[rigid-ion Morse (force field)] MgSnO3 (magnesium metastannate) in I4/mcm: unit-cell volume (20 atoms) = 238.7 Å³
[PET-OMat-S (machine-learned potential)] AuCoSi2 in Pmn21: unit-cell volume = 114.8 Å³, number of atoms in the cell = 8, volume per atom = 14.35 Å³
[vdW-DF3-opt2] MnV2O4 in Fd-3m: unit-cell volume (Z = 8) = 591.4 Å³
[PET-OMat-S (machine-learned potential)] AgCuTi in P3m1: unit-cell volume (Z = 1) = 46.98 Å³